DFT results

NdNi2B2C [I4/mmm] by DFT-r2SCAN -> intensity reflection coefficient at 450 nm 54 %, intensity reflection coefficient at 550 nm 49 %, intensity reflection coefficient at 633 nm 47 %, intensity reflection coefficient at 650 nm 47 %
IrCaBa2 [Immm] by r²SCAN+rVV10 -> intensity reflection coefficient at 450 nm 43 %, intensity reflection coefficient at 550 nm 38 %, intensity reflection coefficient at 633 nm 43 %, intensity reflection coefficient at 650 nm 44 %
NiTeSe2 [R-3m] by DFT-r2SCAN -> intensity reflection coefficient at 450 nm 50 %, intensity reflection coefficient at 550 nm 58 %, intensity reflection coefficient at 633 nm 59 %, intensity reflection coefficient at 650 nm 59 %
AlGa5Ti4 [P4/m] by DFT-r2SCAN -> intensity reflection coefficient at 450 nm 49 %, intensity reflection coefficient at 550 nm 49 %, intensity reflection coefficient at 633 nm 52 %, intensity reflection coefficient at 650 nm 52 %
BiSbTe2 [P3m1] by r²SCAN+rVV10 -> intensity reflection coefficient at 450 nm 65 %, intensity reflection coefficient at 550 nm 64 %, intensity reflection coefficient at 633 nm 63 %, intensity reflection coefficient at 650 nm 62 %
Hf3ScGe4 [Pm] by DFT-r2SCAN -> intensity reflection coefficient at 450 nm 44 %, intensity reflection coefficient at 550 nm 47 %, intensity reflection coefficient at 633 nm 51 %, intensity reflection coefficient at 650 nm 51 %
Sn2Mg5La [Immm] by DFT-r2SCAN -> intensity reflection coefficient at 450 nm 62 %, intensity reflection coefficient at 550 nm 57 %, intensity reflection coefficient at 633 nm 57 %, intensity reflection coefficient at 650 nm 58 %
Al5PdNiZr [I4mm] by DFT-r2SCAN -> intensity reflection coefficient at 450 nm 50 %, intensity reflection coefficient at 550 nm 51 %, intensity reflection coefficient at 633 nm 55 %, intensity reflection coefficient at 650 nm 55 %